Crystal  Space group  Case  Functional  Result
Pt5In3  Cmmm  -  r2SCAN  calculated fundamental gap including spin–orbit effects 0.00 eV
Cr2FeZnN  P4/mmm  -  r2SCAN  enthalpy of formation -0.19 eV/atom
MnRhS4  P2_1/c  -  r2SCAN  ⟨q_Bader⟩(Mn) 0.91 e; ⟨q_Bader⟩(Rh) 0.54 e; ⟨q_Bader⟩(S) -0.36 e
NdPdScSe3  P2_1/m  -  r2SCAN  enthalpy of formation -1.72 eV/atom
CdInPSe  R3m  O_P center, at the chemical potential limit most favorable to the defect  r2SCAN+rVV10 with HSE06 band edges  formation energy (charge +1, Fermi level at VBM) 0.80 eV; formation energy (charge 0, Fermi level at VBM) 2.03 eV; formation energy (charge -1, Fermi level at VBM) 3.58 eV
L12 TiIr3  -  -  r2SCAN  λ at the reflectance dip 740 nm; dip reflectivity R_dip 46 %
La7CuBr12  R-3  -  r2SCAN+rVV10  minimum lanthanum–copper bond distance d_min 2.87 Å; minimum lanthanum–bromine bond distance d_min 3.02 Å
YNiP  P6_3/mmc  -  HSE06  calculated energy gap 0.00 eV
ordered InAs0.875P0.125  F-43m  P_As center, 4a (0, 0, 0), allowed μi giving the lowest defect ΔHf  r2SCAN+rVV10 with HSE06 band edges  formation energy (EF = Eg/2) 0.01 eV
La2BiO2  I4/mmm  (103) surface, terminated by O over La2Bi  r2SCAN  direction-averaged surface stress (tensile positive) 1.0 N/m
TaNiGe  P4/nmm  -  LDA  average volume per atom 13.7 A^3/atom
Mn2CoGaC  P4/mmm  -  r2SCAN  absolute value of the nuclear quadrupole coupling constant of cobalt 95.4 MHz; highest Co NQR frequency 20.5 MHz; Vzz at the Ga nucleus -1.27 ×10²¹ V/m²; gallium electric field gradient (EFG) asymmetry parameter 0.00; absolute value of the nuclear quadrupole coupling constant of gallium 5.24 MHz; highest Ga NQR frequency 2.62 MHz